{"compound": "Co2GeSi", "space_group": "P21", "method": "r²SCAN", "absorption of a small sphere in water (400 to 700 nm) [μm²/μm³]": 12, "absorption of a small sphere in water (700 to 1350 nm) [μm²/μm³]": 4.3}
{"compound": "V2CrPd", "space_group": "P4/mmm", "method": "r²SCAN", "absorption of a small sphere in water (400 to 700 nm) [μm²/μm³]": 11, "absorption of a small sphere in water (700 to 1350 nm) [μm²/μm³]": 4.7}
{"compound": "Sr2Zn3In", "space_group": "Fmmm", "method": "r²SCAN", "absorption of a small sphere in water (400 to 700 nm) [μm²/μm³]": 38, "absorption of a small sphere in water (700 to 1350 nm) [μm²/μm³]": 4.6}
{"compound": "Y8AsP3Se4", "space_group": "R-3m", "method": "r²SCAN", "absorption of a small sphere in water (400 to 700 nm) [μm²/μm³]": 9.1, "absorption of a small sphere in water (700 to 1350 nm) [μm²/μm³]": 25}
{"compound": "Ca3Hf2NbN6", "space_group": "C2/m", "method": "r²SCAN", "absorption of a small sphere in water (400 to 700 nm) [μm²/μm³]": 5.2, "absorption of a small sphere in water (700 to 1350 nm) [μm²/μm³]": 18}
{"compound": "CuMg2GeSe4", "space_group": "I-42m", "method": "r2SCAN+rVV10", "absorption of a small sphere in water (400 to 700 nm) [μm²/μm³]": 7.6, "absorption of a small sphere in water (700 to 1350 nm) [μm²/μm³]": 5.9}
{"compound": "Zr3RuCu2", "space_group": "P4/mmm", "method": "r²SCAN", "absorption of a small sphere in water (400 to 700 nm) [μm²/μm³]": 17, "absorption of a small sphere in water (700 to 1350 nm) [μm²/μm³]": 5.3}
{"compound": "Pd6Cu5S", "space_group": "Immm", "method": "r²SCAN", "absorption of a small sphere in water (400 to 700 nm) [μm²/μm³]": 18, "absorption of a small sphere in water (700 to 1350 nm) [μm²/μm³]": 4.4}
{"compound": "Sc5Rh6Zn", "space_group": "Immm", "method": "r²SCAN", "absorption of a small sphere in water (400 to 700 nm) [μm²/μm³]": 21, "absorption of a small sphere in water (700 to 1350 nm) [μm²/μm³]": 4.9}
{"compound": "ZrRuB4", "space_group": "Pbam", "method": "r²SCAN", "absorption of a small sphere in water (400 to 700 nm) [μm²/μm³]": 14, "absorption of a small sphere in water (700 to 1350 nm) [μm²/μm³]": 5.3}
{"compound": "CaRhPt", "space_group": "Imma", "method": "r²SCAN", "absorption of a small sphere in water (400 to 700 nm) [μm²/μm³]": 18, "absorption of a small sphere in water (700 to 1350 nm) [μm²/μm³]": 3.4}
{"compound": "TaNb2W", "space_group": "P4/mmm", "method": "r²SCAN", "absorption of a small sphere in water (400 to 700 nm) [μm²/μm³]": 13, "absorption of a small sphere in water (700 to 1350 nm) [μm²/μm³]": 5.3}